Formula; Symmetry; Theory; Unit cell volume (8 atoms) [Å³]; Volume per atom [Å³]
tetragonal tungsten trioxide; P4/nmm, no. 129; PET-OMAD-S (machine-learned potential); 111.3; 13.91